First-principles data

| Formula | Symmetry | Theory | Remark | Result |
|---|---|---|---|---|
| In3GaP3Sb | Pmm2, #25 | r2SCAN meta-GGA | - | unit cell volume 210.3 Å³; number of formula units Z 1 |
| Cs2HgBr4 | P2_1/c, #14 | r²SCAN+rVV10 | - | unit cell volume (Z = 4) 1097 Å³ |
| Mg2PbGeP2As2 | C2, #5 | r2SCAN meta-GGA | - | unit cell volume (16 atoms) 407.9 Å³; volume per atom 25.49 Å³ |
| CrNi5 | Cmmm | PET-OMat-S (machine-learned potential) | - | unit cell volume 130.3 Å³; number of atoms in the cell 12; volume per atom 10.86 Å³ |
| Cr3CoB2 | Fmm2, #42 | r2SCAN meta-GGA | - | unit cell volume 216.5 Å³; number of formula units Z 4; volume per atom 9.020 Å³ |
| LuAlGa2O6 | Cm, #8 | MACE-MPA-0 (machine-learned potential) | doubtful | unit cell volume 234.8 Å³; number of atoms in the cell 20 |
| Mg4N2S | Pnma | r²SCAN+rVV10 | - | unit cell volume (28 atoms) 362.9 Å³; volume per atom 12.96 Å³ |
| MgCdS2 | R-3m | r²SCAN+rVV10 | - | unit cell volume (hexagonal axes) 225.7 Å³; number of atoms in the cell 12; volume per atom 18.81 Å³ |